First-principles data

formula, symmetry, method, result
Ba2YCoO5, P21, r²SCAN, mean spins with what they induce (Co) 3.83 μB
Y3Zr2Sn2Sb, P4/nmm, r²SCAN, formation energy -0.9 eV per atom